{"formula": "Ga3PdZr3", "sg": "C2/m", "xc": "r²SCAN", "mean Bader charge on zirconium atoms [e]": 1.42, "mean Bader charge on palladium atoms [e]": -1.19, "mean Bader charge on gallium atoms [e]": -1.03}
{"formula": "Sr3MgSb2O9", "sg": "P-3m1", "case": "electrons", "xc": "HSE06+SOC", "Seebeck coefficient at 300 K and a carrier concentration of 1e+18 cm⁻³ [μV K⁻¹]": -339, "Seebeck coefficient at 300 K and a carrier concentration of 1e+19 cm⁻³ [μV K⁻¹]": -156, "Seebeck coefficient at 300 K and a carrier concentration of 1e+20 cm⁻³ [μV K⁻¹]": -43}
{"formula": "MoRe", "sg": "P42/mmc", "xc": "isotropic Eliashberg theory in r2SCAN", "isotropic Eliashberg T_c (r2SCAN) [K]": 16.9, "expt.": "MoRe (phase not stated): superconducting temperature = 7.8 K"}
{"formula": "Pd4Pt3Ti", "sg": "Immm", "xc": "r²SCAN", "volume-normalised absorption cross-section of a small spherical particle in water over 400–700 nm [μm²/μm³]": 10, "volume-normalised absorption cross-section of a small spherical particle in water over 700–1350 nm [μm²/μm³]": 2.5}